Computed values

6H-SiC, interstitial Li atom (Li_i), under the most favorable growth conditions for the defect by r2SCAN with HSE06 band edges → energy of defect formation with the Fermi level at the gap centre 1.29 eV
LiNbO3-type ZnGeO3 (space group R3c), Sm on Zn's site, in the growth that favours it most by r2SCAN with HSE06 band edges → energy of defect formation with the Fermi level at the gap centre -0.05 eV
Sr3Ga2P4 (space group C2/c), La on Sr's site, site 4e at 0 0.1 0.25, in the growth that favours it most by r2SCAN with HSE06 band edges → energy of defect formation with the Fermi level at the gap centre 0.56 eV
Sr2Ge2Se5 (space group P21/c), P on Se's site, site 4e at 0.1 0.09 0.94, in the growth that favours it most by r2SCAN+rVV10 with HSE06 band edges → energy of defect formation with the Fermi level at the gap centre 0.87 eV
brannerite-type ZnV2O6 (space group C2/m, no. 12), vanadium self-interstitial, under the most favorable growth conditions for the defect by r2SCAN with HSE06 band edges (remark: further charges may be stable) → energy of defect formation with the Fermi level at the gap centre 0.78 eV
Ag7PS6 (space group P213), interstitial S, in the growth that favours it most by r2SCAN with HSE06 band edges (remark: further charges may be stable) → energy of defect formation with the Fermi level at the gap centre 1.05 eV
Zr3SiO8 (space group I-42m, no. 121), P-on-Si substitution (P_Si), under the most favorable growth conditions for the defect by r2SCAN with HSE06 band edges (remark: further charges may be stable) → energy of defect formation with the Fermi level at the gap centre -0.86 eV
SrAl4O7 (space group C2/c), F on O's site, site 4e at 0 0.47 0.25, in the growth that favours it most by r2SCAN with HSE06 band edges (remark: further charges may be stable) → energy of defect formation with the Fermi level at the gap centre -0.03 eV
perovskite LaTmO3, Cl-on-O substitution (Cl_O), 4c position, (x, y, z) = (0.45, 0.25, 0.62), growth chemical potentials minimizing the defect's E_form by r2SCAN with HSE06 band edges (remark: further charges may be stable) → energy of defect formation with the Fermi level at the gap centre 1.03 eV
Ag2Ga2TeSe3 (space group C2), Te on Se's site, site 4c at 0.25 0.23 0.29, in the growth that favours it most by r2SCAN+rVV10 with HSE06 band edges → energy of defect formation with the Fermi level at the gap centre 0.05 eV
Cd3ZnTe4 (space group P-43m, no. 215), Nd-on-Cd substitution (Nd_Cd), under the most favorable growth conditions for the defect by r2SCAN+rVV10 with HSE06 band edges → energy of defect formation with the Fermi level at the gap centre 1.28 eV
rutile HfO2 (space group P4_2/mnm, no. 136), C-on-O substitution (C_O), under the most favorable growth conditions for the defect by r2SCAN with HSE06 band edges (remark: further charges may be stable) → energy of defect formation with the Fermi level at the gap centre 4.57 eV
delafossite CuGaO2, interstitial H atom (H_i), under the most favorable growth conditions for the defect by r2SCAN with HSE06 band edges → energy of defect formation with the Fermi level at the gap centre 1.72 eV
ferroelectric LiNbO3 (space group R3c, no. 161), Li self-interstitial (Li_i), under the most favorable growth conditions for the defect by r2SCAN with HSE06 band edges (remark: further charges may be stable) → energy of defect formation with the Fermi level at the gap centre -0.65 eV
SnGeTe2 (space group R3m, no. 160), Ga-on-Ge substitution (Ga_Ge), under the most favorable growth conditions for the defect by r2SCAN+rVV10 with HSE06 band edges → energy of defect formation with the Fermi level at the gap centre 0.40 eV
LaCuOS (space group P4/nmm, no. 129), interstitial H atom (H_i), under the most favorable growth conditions for the defect by r2SCAN with HSE06 band edges → energy of defect formation with the Fermi level at the gap centre 2.06 eV
delta-GaSe (space group P63mc), interstitial H, in the growth that favours it most by r2SCAN+rVV10 with HSE06 band edges → energy of defect formation with the Fermi level at the gap centre 1.66 eV
BaZnP2O7 (space group P-1, no. 2), Li-on-Zn substitution (Li_Zn), under the most favorable growth conditions for the defect by r2SCAN with HSE06 band edges (remark: further charges may be stable) → energy of defect formation with the Fermi level at the gap centre -0.57 eV
Cu2ZnSiSe2S2 (space group C2, no. 5), Zn vacancy (V_Zn), under the most favorable growth conditions for the defect by r2SCAN with HSE06 band edges (remark: further charges may be stable) → energy of defect formation with the Fermi level at the gap centre 0.48 eV
Ba2SrUO6 (space group R-3, no. 148), Ba vacancy (V_Ba), under the most favorable growth conditions for the defect by r2SCAN with HSE06 band edges (remark: The perfect crystal gains by a distortion that a defect or a carrier set off in another calculation, so it is probably unstable at 0 K, and these numbers are for the undistorted form) → energy of defect formation with the Fermi level at the gap centre 1.22 eV
chalcopyrite MgSnAs2 (space group I-42d), Mg on Sn's site, in the growth that favours it most by r2SCAN+rVV10 with HSE06 band edges → energy of defect formation with the Fermi level at the gap centre 1.54 eV
In4As3P (space group Pmm2, no. 25), P on the As site (P_As), 2g position, fractional coordinates 0, 0.25, 0.75, growth environment where the defect forms most readily by r2SCAN+rVV10 with HSE06 band edges → energy of defect formation with the Fermi level at the gap centre -0.03 eV
Hg2P2O7·2H2O (space group P-1, no. 2), O vacancy (V_O), Wyckoff 2i, x = 0.12, y = 0.17, z = 0.56, at equilibrium with the decomposition phases by r2SCAN with HSE06 band edges (remark: further charges may be stable) → energy of defect formation with the Fermi level at the gap centre 1.35 eV
KCuS (space group Pnma, no. 62), Mg-on-Cu substitution (Mg_Cu), under the most favorable growth conditions for the defect by r2SCAN+rVV10 with HSE06 band edges → energy of defect formation with the Fermi level at the gap centre 2.52 eV
c-Zr3N4 (space group I-43d), Zr vacancy, in equilibrium with the phases into which the crystal would decompose by r2SCAN with HSE06 band edges (remark: further charges may be stable) → energy of defect formation with the Fermi level at the gap centre 3.44 eV
InAl2As3 (space group Cc, no. 9), Mg-on-Al substitution (Mg_Al), Wyckoff site 4a, (x, y, z) = (0.0, 0.25, 0.5), atomic chemical potentials minimizing the defect formation energy by r2SCAN+rVV10 with HSE06 band edges → energy of defect formation with the Fermi level at the gap centre 0.26 eV
BaBi2O4 (space group C2/m, no. 12), Bi self-interstitial (Bi_i), under the most favorable growth conditions for the defect by r2SCAN+rVV10 with HSE06 band edges (remark: further charges may be stable) → energy of defect formation with the Fermi level at the gap centre 2.33 eV
columbite-type MgV2O6 (space group Pbcn, no. 60), Ni-on-Mg substitution (Ni_Mg), under the most favorable growth conditions for the defect by r2SCAN with HSE06 band edges (remark: further charges may be stable) → energy of defect formation with the Fermi level at the gap centre 0.10 eV
Ba2Mg3F10 (space group C2/m, no. 12), Al-on-Mg substitution (Al_Mg), Wyckoff 4i, x = 0.32, y = 0, z = 0.98, growth conditions giving the defect its lowest formation energy by r2SCAN with HSE06 band edges → energy of defect formation with the Fermi level at the gap centre -1.51 eV
YMo2SbO9 (space group C2/c), Cr on Mo's site, site 8f at 0.25 0.19 0.7, in the growth that favours it most by r2SCAN with HSE06 band edges (remark: further charges may be stable) → energy of defect formation with the Fermi level at the gap centre 1.89 eV
GaAlP2 (space group I-42d, no. 122), P vacancy (V_P), under the most favorable growth conditions for the defect by r2SCAN with HSE06 band edges (remark: further charges may be stable) → energy of defect formation with the Fermi level at the gap centre 2.95 eV
SbS2 (space group C2/m, no. 12), S vacancy (V_S), Wyckoff 4i, x = 0.42, y = 0, z = 0.45, growth conditions giving the defect its lowest formation energy by r2SCAN+rVV10 with HSE06 band edges → energy of defect formation with the Fermi level at the gap centre 0.39 eV